Computed values

HfVTi2O8 in Pmm2 by PBEsol => volume of the unit cell 118.2 Å³, number of atoms in the cell 12
CuAu2 in C2/m by EAM (force field) => unit-cell volume 184.1 Å³, number of formula units Z 4
WTaNb2C2 in P3m1 by r2SCAN+rVV10 => volume of the unit cell 81.61 Å³, number of atoms in the cell 6, volume per atom 13.60 Å³
Hf2GaP in P6_3/mmc by HSE06 => volume of the unit cell 152.4 Å³, number of atoms in the cell 8, volume per atom 19.05 Å³
K2Zn(N3)N in I4/m by r2SCAN+rVV10 => cell volume (Z = 8) 1127 Å³
aluminum niobate in Pnc2 by HISS => cell volume V (12 atoms) 118.8 Å³
LiMg3Pd3GeSb2 in Imm2 by r2SCAN+rVV10 => cell volume V 365.4 Å³, number of formula units Z 2
Sr2CaPbTe4 in P2/m by r2SCAN => conventional cell volume 286.6 Å³, number of formula units Z 1
LaYCuGe in Amm2 by HSE06 => cell volume 199.5 Å³, number of atoms in the cell 8, volume per atom 24.94 Å³
Ca6SnSiNF in F-43m by r2SCAN => volume of the unit cell 904.8 Å³, number of formula units Z 4
Nb5Al2C3 in R-3m by PBE => unit cell volume (hexagonal axes) 419.1 Å³, number of atoms in the cell 30
MgZn7O8 in Cm by rigid-ion Morse (force field) => volume of the conventional unit cell 373.8 Å³, number of formula units Z 2
C3H9ISn in P2_1/m by PET-OMAD-S+D3(BJ) (machine-learned potential) => volume of the unit cell 341.8 Å³, number of atoms in the cell 28
HfZrSnO6 in P3m1 by PBE => cell volume (Z = 1) 100.5 Å³
BiInTe2 in R-3m by SCAN => unit-cell volume (hexagonal axes) 397.1 Å³, number of atoms in the cell 12
Si3As4O12 in R3 by r2SCAN => unit cell volume (hexagonal axes, 57 atoms) 938.8 Å³